Calculated properties

Compound  Space group  System  Functional  Result
orthorhombic BeGdCsS3  #63  -  r2SCAN+rVV10  electron mass (along a) 0.47 m_e; electron mass (along b) 1.4 m_e; electron mass (along c) 1.5 m_e
ordered Hf0.5Zr0.5O2  #7  W(Hf)-Al(Zr) pair, ordered mixed crystal  DFT-HSE06  transition level above valence band (-1/-2) 4.67 eV; transition level below conduction band (-1/-2) 0.91 eV; transition level above valence band (-2/-3) 5.09 eV; transition level below conduction band (-2/-3) 0.50 eV
orthorhombic LiCN  #62  -  DFT-r2SCAN  bulk modulus 8 GPa
Be2Hf  P6/mmm  -  MACE-MPA-0 (machine-learned potential)  volume 13 Å³ per atom